r²SCAN gives Zn2Ge (space group Fm-3m) a shear modulus μ of 23.5 GPa, an elastic modulus of 63.8 GPa, a Poisson's ratio of 0.36, a mass density of 6.37 g/cm³, a bulk modulus B of 74.4 GPa and a universal anisotropy index A^U of 0.81. r2SCAN+U predicts that SrAgCu2F8 (space group I-4) has a distance to the convex hull of 115 meV atom⁻¹ and a mass density of 4.88 g/cm³. r2SCAN+rVV10 gives La5AlS4 (space group I4/m) an unscreened intraband plasma energy of 2.99 eV, a lowest of the three principal unscreened plasma energies of 2.70 eV, a first (lowest) plasmon energy of 11.86 eV, a LSPR quality factor −ε′/ε″ (λ = 633 nm) of 0.12, a total solar absorptance of an opaque surface of 53 % and a luminous transmittance of a 10 nm thick film of 54 %. HSE gives Nb replacing Ti in ScTiSbO6 (space group P-31c) a (0/+) thermodynamic transition level above the valence band edge of 3.77 eV, a (0/+) thermodynamic transition level below the conduction band edge of 0.67 eV, a (−/0) thermodynamic transition level above the valence band edge of 4.24 eV and a (−/0) thermodynamic transition level below the conduction band edge of 0.20 eV. r²SCAN predicts that Y3CuGeSe7 (space group P6_3) has a distance to the convex hull of 9 meV atom⁻¹, an atomisation energy per atom of 4.63 eV/atom and a mass density of 5.63 g/cm³. When it is measured, the density is 5.773 g/cm³ (hexagonal, calculated from X-ray cell). r²SCAN predicts that CaMg2P2O8 (space group P-3) (at the lattice parameters of SrMg2P2O8) has a lowest q = 0 optical phonon frequency ν_opt (minus sign if imaginary) of 93.84 cm^-1, an average high-frequency dielectric constant of 2.362, a direction-averaged n(0) of 1.537 and a linear birefringence (e-ray index minus o-ray index) of 0.004. r²SCAN predicts that TaCo (space group Pnma) has a volume-specific absorption cross-section σ_abs/V of a small sphere in H₂O (400–700 nm) of 9.3 μm²/μm³ and a volume-specific absorption cross-section σ_abs/V of a small sphere in H₂O (700–1350 nm) of 3.3 μm²/μm³. r2SCAN+rVV10 predicts that KCuPuBr5 (space group C2/c) has a magnetic moment of 0.62 μB/atom. r²SCAN gives Sc2MnInC (space group P4/mmm) a magnetic transition temperature from mean-field theory (MFT) of 1530 K, a bandwidth of the spin-wave dispersion of 294 meV and a speed of the fastest magnons of 90 km/s. r2SCAN+rVV10 with HSE06 band edges predicts that a film of Bi2Se3O10(11-1) on MgF2(100) has a valence band lineup (film measured from the substrate) of 2.87 eV and a conduction band lineup (film measured from the substrate) of -2.07 eV. r²SCAN gives RbAuH3 (space group I4/mmm) a calculated band-gap energy of 2.65 eV. r²SCAN predicts that CaMgZn (space group Pbcm) has a volume-specific absorption cross-section σ_abs/V of a small sphere in H₂O (400–700 nm) of 24 μm²/μm³ and a volume-specific absorption cross-section σ_abs/V of a small sphere in H₂O (700–1350 nm) of 3.2 μm²/μm³.